La$_{5}$Si$_{2}$O$_{12}$ [C2/m, monoclinic] by r2SCAN+rVV10 → unit-cell volume (38 atoms) 540.5 Å³, volume per atom 14.22 Å³
Li$_{4}$SrAs$_{2}$ [R$\bar{3}$m, rhombohedral] by PET-OMat-S (machine-learned potential) → unit-cell volume (hexagonal axes) 407.1 Å³, number of formula units Z 3
Ag$_{2}$In$_{2}$S$_{3}$Te [C2, monoclinic] by AM05 → unit-cell volume 422.0 Å³, number of atoms in the cell 16
K$_{2}$Cd$_{2}$SnP [Pmma, orthorhombic] by r2SCAN → unit-cell volume 354.6 Å³, number of atoms in the cell 12, volume per atom 29.55 Å³